First-principles data

At the DFT (PBEsol) level, Mn3SnN (Cmcm, no. 63) shows a polycrystalline longitudinal sound velocity of 5.159 km s⁻¹, an aggregate shear-wave velocity VS of 2.406 km s⁻¹ and a Debye temperature from elastic constants of 351.6 K.
At the DFT (PBEsol) level, NiPd2Cu3P6 (R-3) shows a polycrystalline longitudinal sound velocity of 5.345 km s⁻¹, an aggregate shear-wave velocity VS of 2.212 km s⁻¹ and a Debye temperature from elastic constants of 308.2 K.
At the DFT (PBEsol) level, Ca2PdPtGa4Sn2 (Amm2, no. 38) shows a polycrystalline longitudinal sound velocity of 3.770 km s⁻¹, an aggregate shear-wave velocity VS of 1.771 km s⁻¹ and a Debye temperature from elastic constants of 215.7 K.
At the MACE-MPA-0 (machine-learned potential) level, NaNdTa2O6 (Fm-3m, no. 225) shows a polycrystalline longitudinal sound velocity of 5.983 km s⁻¹, an aggregate shear-wave velocity VS of 2.786 km s⁻¹ and a Debye temperature from elastic constants of 397.8 K.
According to DFT (PBEsol), BeAlGaTe3Se (P1, no. 1) has a polycrystalline longitudinal sound velocity of 3.822 km s⁻¹, an aggregate shear-wave velocity VS of 2.241 km s⁻¹ and a Debye temperature from elastic constants of 248.3 K.
According to DFT (PBEsol), TaNb5Mo4Rh2 (I4/mmm, no. 139) has a polycrystalline longitudinal sound velocity of 5.613 km s⁻¹, an aggregate shear-wave velocity VS of 2.648 km s⁻¹ and a Debye temperature from elastic constants of 351.3 K.
At the PET-OMAD-S (machine-learned potential) level, Y6Al2O (Fm-3m, no. 225) shows a polycrystalline longitudinal sound velocity of 4.977 km s⁻¹, an aggregate shear-wave velocity VS of 2.913 km s⁻¹ and a Debye temperature from elastic constants of 335.3 K.
At the DFT (PBEsol) level, Al4Ga2SbAs5 (R3) shows a polycrystalline longitudinal sound velocity of 5.180 km s⁻¹, an aggregate shear-wave velocity VS of 2.922 km s⁻¹ and a Debye temperature from elastic constants of 336.8 K.
At the DFT (PBEsol) level, Al3As2P (Imm2) shows a polycrystalline longitudinal sound velocity of 6.343 km s⁻¹, an aggregate shear-wave velocity VS of 3.566 km s⁻¹ and a Debye temperature from elastic constants of 421.6 K.
At the MACE-MPA-0+D3(BJ) (machine-learned potential) level, Cs2NpCl6 (Fm-3m) shows a polycrystalline longitudinal sound velocity of 2.150 km s⁻¹, an aggregate shear-wave velocity VS of 1.239 km s⁻¹ and a Debye temperature from elastic constants of 127.3 K.
According to N12, Pb6SnO8 (Fm-3m, no. 225) has a polycrystalline longitudinal sound velocity of 3.963 km s⁻¹, an aggregate shear-wave velocity VS of 2.130 km s⁻¹ and a Debye temperature from elastic constants of 270.8 K.
According to DFT (r2SCAN), FePdNi (C2/m) has a polycrystalline longitudinal sound velocity of 5.248 km s⁻¹, an aggregate shear-wave velocity VS of 2.483 km s⁻¹ and a Debye temperature from elastic constants of 357.0 K.
At the PET-OMat-S (machine-learned potential) level, HfZn7 (Fm-3m, no. 225) shows a polycrystalline longitudinal sound velocity of 3.610 km s⁻¹, an aggregate shear-wave velocity VS of 1.654 km s⁻¹ and a Debye temperature from elastic constants of 218.3 K.
At the MACE-MPA-0 (machine-learned potential) level, Cr6GaGe (Pm-3) shows a polycrystalline longitudinal sound velocity of 6.980 km s⁻¹, an aggregate shear-wave velocity VS of 4.068 km s⁻¹ and a Debye temperature from elastic constants of 585.2 K.
At the MACE-MPA-0 (machine-learned potential) level, TiPt4Cu (F-43m) shows a polycrystalline longitudinal sound velocity of 4.480 km s⁻¹, an aggregate shear-wave velocity VS of 2.207 km s⁻¹ and a Debye temperature from elastic constants of 290.3 K.
According to GAM, Ga2AlAs3 (C222) has a polycrystalline longitudinal sound velocity of 4.982 km s⁻¹, an aggregate shear-wave velocity VS of 3.033 km s⁻¹ and a Debye temperature from elastic constants of 343.4 K.
According to BLYP, Ir7In (Fm-3m, no. 225) has a polycrystalline longitudinal sound velocity of 4.727 km s⁻¹, an aggregate shear-wave velocity VS of 2.581 km s⁻¹ and a Debye temperature from elastic constants of 341.0 K.
At the PET-OMAD-S (machine-learned potential) level, MoRhCu4 (F-43m, no. 216) shows a polycrystalline longitudinal sound velocity of 5.560 km s⁻¹, an aggregate shear-wave velocity VS of 2.810 km s⁻¹ and a Debye temperature from elastic constants of 407.7 K.